TbCoSi3 (space group I4mm) by r2SCAN+SOC (remark: The undoped crystal's own electrons and holes change the coefficient by 10 μV/K or more up to 10²¹ per cm³ at 300 K, up to 10²¹ at 600 K and up to 10²¹ at 900 K, and the second set's often at heavier doping and lower temperature too. Those values, of which some even have their sign reversed, hang on the overlap, and on giving electrons and holes the same relaxation time) → thermopower of the undoped material at 300 K assuming DOS-proportional scattering 8 μV K⁻¹, thermopower of the undoped material at 600 K assuming DOS-proportional scattering 13 μV K⁻¹, thermopower of the undoped material at 900 K assuming DOS-proportional scattering 11 μV K⁻¹
Ba7Ca8SnO16 (space group Pm) by r2SCAN0 → ΔH_f -2.81 eV/atom
Sr₂ZnBiP (space group #11), at 300 kelvin by r2SCAN+rVV10 → lattice thermal conductivity along the a axis within a single 100 nm grain 0.88 W m-1 K-1, lattice thermal conductivity along the b axis within a single 100 nm grain 2.1 W m-1 K-1, κ_L along c in a single 100 nm grain 0.78 W m-1 K-1
LiScAuIn (space group #216) by PBEsol (remark: doubtful: the gap is so narrow that the bands may be inverted) → effective mass of electrons 0.71 m_e